Calculations on Ba2PdAuP2 (P-6m2) with r2SCAN+rVV10 yield a number of electrons in occupied 5p states per Ba atom of 6.0, a centroid of the occupied Ba 5p PDOS (EF = 0) of -13.27 eV, a number of electrons in occupied 4d states per Pd atom of 9.4, a centroid of the occupied Pd 4d PDOS (EF = 0) of -2.86 eV, a number of electrons in occupied 5d states per Au atom of 9.6 and a centroid of the occupied Au 5d PDOS (EF = 0) of -4.92 eV.
With DFT (r2SCAN), we obtain for monoclinic Ni8SiAs2 (C2/m) a number of electrons in occupied 4p states per As atom of 3.8 and a centroid of the occupied As 4p PDOS (EF = 0) of -5.50 eV.
With DFT (r2SCAN), we obtain for Ca2ScZrAs4 (P2/m) a number of electrons in occupied 3d states per Sc atom of 1.7, a number of electrons in occupied 4d states per Zr atom of 2.8, a number of electrons in occupied 4s states per As atom of 1.7, a centroid of the occupied As 4s PDOS (EF = 0) of -9.87 eV, a number of electrons in occupied 4p states per As atom of 4.3 and a centroid of the occupied As 4p PDOS (EF = 0) of -1.74 eV.
Calculations on tetragonal Ti2PdPtCu2Ga2 (P-4m2) with DFT (r2SCAN) yield a number of electrons in occupied 3d states per Ti atom of 2.9, a centroid of the occupied Ti 3d PDOS (EF = 0) of -2.24 eV, a number of electrons in occupied 4d states per Pd atom of 9.2, a centroid of the occupied Pd 4d PDOS (EF = 0) of -4.05 eV, a number of electrons in occupied 5d states per Pt atom of 8.9 and a centroid of the occupied Pt 5d PDOS (EF = 0) of -4.25 eV.
Calculations on Na3InSb2 (P21/c) with r2SCAN+rVV10 yield a number of electrons in occupied 5s states per In atom of 1.2, an In 5s-band center vs. VBM (occupied states) of -5.91 eV, a number of electrons in occupied 5p states per In atom of 2.0, a number of electrons in occupied 5s states per Sb atom of 1.6, a Sb 5s-band center vs. VBM (occupied states) of -8.71 eV and a number of electrons in occupied 5p states per Sb atom of 4.2.
Calculations on Y2CrGaC (P4/mmm) with DFT (r2SCAN) yield a number of electrons in occupied 4p states per Ga atom of 2.4, a centroid of the occupied Ga 4p PDOS (EF = 0) of -1.81 eV, a number of electrons in occupied 2p states per C atom of 3.4 and a centroid of the occupied C 2p PDOS (EF = 0) of -3.18 eV.
With DFT (r2SCAN), we obtain for orthorhombic Y11Pd4Al9 (Cmmm) a number of electrons in occupied 4d states per Y atom of 2.1, a centroid of the occupied Y 4d PDOS (EF = 0) of -2.12 eV, a number of electrons in occupied 4d states per Pd atom of 9.2, a centroid of the occupied Pd 4d PDOS (EF = 0) of -3.78 eV, a number of electrons in occupied 3p states per Al atom of 2.3 and a centroid of the occupied Al 3p PDOS (EF = 0) of -2.08 eV.
Calculations on trigonal BaSr2Bi2 (P-3m1) with r2SCAN+rVV10 yield a number of electrons in occupied 5p states per Ba atom of 6.0, a Ba 5p-band center vs. VBM (occupied states) of -13.49 eV, a number of electrons in occupied 6s states per Bi atom of 1.8, a Bi 6s-band center vs. VBM (occupied states) of -9.45 eV, a number of electrons in occupied 6p states per Bi atom of 5.0 and a Bi 6p-band center vs. VBM (occupied states) of -0.88 eV.
Calculations on ScZr6Zn (Amm2) with DFT (r2SCAN) yield a number of electrons in occupied 3d states per Sc atom of 1.8, a centroid of the occupied Sc 3d PDOS (EF = 0) of -1.13 eV, a number of electrons in occupied 4d states per Zr atom of 3.2, a centroid of the occupied Zr 4d PDOS (EF = 0) of -1.36 eV, a number of electrons in occupied 3d states per Zn atom of 9.9 and a centroid of the occupied Zn 3d PDOS (EF = 0) of -7.04 eV.
Calculations on monoclinic C6H13Cl3CoN2 (P21) with r2SCAN+rVV10 yield a number of electrons in occupied 2p states per N atom of 2.9, a N 2p-band center vs. VBM (occupied states) of -6.40 eV, a number of electrons in occupied 1s states per H atom of 0.6, a H 1s-band center vs. VBM (occupied states) of -6.02 eV, a number of electrons in occupied 3d states per Co atom of 7.3 and a Co 3d-band center vs. VBM (occupied states) of -2.03 eV.
Calculations on orthorhombic Sc6AgIn5 (Cmmm) with DFT (r2SCAN) yield a number of electrons in occupied 3d states per Sc atom of 1.9, a centroid of the occupied Sc 3d PDOS (EF = 0) of -1.42 eV, a number of electrons in occupied 4d states per Ag atom of 9.7, a centroid of the occupied Ag 4d PDOS (EF = 0) of -5.02 eV, a number of electrons in occupied 5s states per In atom of 1.2 and a centroid of the occupied In 5s PDOS (EF = 0) of -5.90 eV.
With DFT (r2SCAN), we obtain for rhombohedral Mg4PtAg2 (R-3m) a number of electrons in occupied 5d states per Pt atom of 9.5, a centroid of the occupied Pt 5d PDOS (EF = 0) of -3.18 eV, a number of electrons in occupied 4d states per Ag atom of 9.9 and a centroid of the occupied Ag 4d PDOS (EF = 0) of -5.47 eV.